Simulation summary

Compound & Symmetry & Functional & Result \\
\hline
TaNbGa & I4mm & PET-OMat-S (machine-learned potential) & volume of the unit cell (Z = 2) 104.3 Å³; volume per atom 17.39 Å³ \\
cubic Hg1 Ni1 & #221 & MACE-MPA-0 (machine-learned potential) & cell volume V 31.48 Å³; number of formula units Z 1 \\